PBEsol+DMFT gives Ru [Pm-3n, cubic] a γ of 4.299 mJ/(mol K²). When Ru (A3, P63/mmc) is measured, the Sommerfeld coefficient is 2.8 mJ/(mol K²).
harmonic phonons (r2SCAN+U, with PBEsol+U's Born charges) gives the chromium fluoride Cr2F5 [C2/c, monoclinic] a ratio of upper to lower edge of the lowest phonon band gap (r2SCAN+U, 1 if no gap) of 1, a zero-point energy (r2SCAN+U) of 56.4 meV atom⁻¹, a lattice vibrational entropy at 298 K from r²SCAN+U harmonic phonons of 159.6 J/(mol K) and a vibrational heat capacity Cv at 298 K from r2SCAN+U harmonic phonons of 142.1 J/(mol K).
r2SCAN predicts that MgZr4Rh [P4/mmm] has an energy above the convex hull of 12 meV atom⁻¹, an atomisation energy per atom of 5.28 eV/atom, a D(EF) of 0.70 per eV per atom, a Sommerfeld parameter γ from the bare DOS at EF of 9.96 mJ/(mol K²) and a D_calc of 6.40 g cm⁻³.
r2SCAN predicts that ZrNi9Al2 [P4/mmm] has an energy above the convex hull of 11 meV atom⁻¹, an atomisation energy per atom of 4.98 eV/atom, a D(EF) of 0.59 per eV per atom, a Sommerfeld parameter γ from the bare DOS at EF of 16.6 mJ/(mol K²) and a D_calc of 8.05 g cm⁻³.
r2SCAN predicts that ZrTi2Ni4P4 [Pm] has an energy above the convex hull of 49 meV atom⁻¹, an atomisation energy per atom of 5.32 eV/atom, a D(EF) of 0.21 per eV per atom, a Sommerfeld parameter γ from the bare DOS at EF of 5.4 mJ/(mol K²) and a D_calc of 6.04 g cm⁻³.
r2SCAN+U, quasi-harmonic to first order, at constant pressure, with the electrons' part, if any predicts that spinel Ni2GeO4 has an isobaric heat capacity Cp at 300 K from r2SCAN with a Hubbard U correction of 130.9 J/(mol K).
PBEsol+DMFT predicts that L12 Ir3Nb (+1% uniaxial deformation along [111]) has a γ of 3.492 mJ/(mol K²).
r2SCAN gives CuGa2 in which zinc replaces 1 of 7 copper atoms a volume change on formation from the elements of -7.94 %, a heat of formation of -0.0566 eV/atom and a reaction energy for formation from competing phases of 0.013 eV/atom.
r2SCAN gives Mn2Co4Sn2C [I4/mmm] an energy above the convex hull of 101 meV atom⁻¹, an atomisation energy per atom of 4.40 eV/atom, a D(EF) of 0.52 per eV per atom, a Sommerfeld parameter γ from the bare DOS at EF of 10.98 mJ/(mol K²), a D_calc of 8.74 g cm⁻³ and a heat of formation with spin-orbit effects included of -0.015 eV/atom.
r2SCAN+U, harmonic, at constant volume predicts that the cadmium vanadium oxide Cd3V2O8 [C2/m, monoclinic] has a vibrational heat capacity Cv at 298 K from r2SCAN+U harmonic phonons of 250 J/(mol K).
r2SCAN predicts that Pd2Pt2Cu3 [C2/m] has an energy above the convex hull of 35 meV atom⁻¹, an atomisation energy per atom of 4.57 eV/atom, a D(EF) of 0.82 per eV per atom, a Sommerfeld parameter γ from the bare DOS at EF of 13.58 mJ/(mol K²), a D_calc of 13.8 g cm⁻³ and a heat of formation with spin-orbit effects included of -0.104 eV/atom.
r2SCAN+U+rVV10 predicts that the rubidium cadmium iron chloride RbCdFe2Cl8 [C2/m, monoclinic] has an energy above the convex hull of 83 meV atom⁻¹, a D(EF) of 0.68 per eV per atom, a Sommerfeld parameter γ from the bare DOS at EF of 19.2 mJ/(mol K²) and a D_calc of 2.95 g cm⁻³.
r2SCAN predicts that the zirconium nickel selenide Zr6NiSe2 [P-62m, hexagonal] has an energy above the convex hull of 14 meV atom⁻¹, an atomisation energy per atom of 5.68 eV/atom, a D(EF) of 0.49 per eV per atom, a Sommerfeld parameter γ from the bare DOS at EF of 10.53 mJ/(mol K²) and a D_calc of 7.25 g cm⁻³.
r2SCAN gives SnY4CSb [Cmcm, orthorhombic] an energy above the convex hull of 48 meV atom⁻¹, an atomisation energy per atom of 5.18 eV/atom, a D(EF) of 0.58 per eV per atom, a Sommerfeld parameter γ from the bare DOS at EF of 9.59 mJ/(mol K²), a D_calc of 5.57 g cm⁻³ and a heat of formation with spin-orbit effects included of -0.910 eV/atom.
r2SCAN, harmonic, at constant volume gives the scandium tin oxide ScSnO2 [R-3m, rhombohedral] a harmonic vibrational heat capacity at 298 K calculated with r2SCAN of 83.2 J/(mol K).
r2SCAN+rVV10 gives Pt2GeBi3 [Pm, monoclinic] an energy above the convex hull of 50 meV atom⁻¹, an atomisation energy per atom of 4.24 eV/atom, a D(EF) of 0.29 per eV per atom, a Sommerfeld parameter γ from the bare DOS at EF of 4.02 mJ/(mol K²), a D_calc of 12.44 g cm⁻³ and a heat of formation with spin-orbit effects included of -0.199 eV/atom.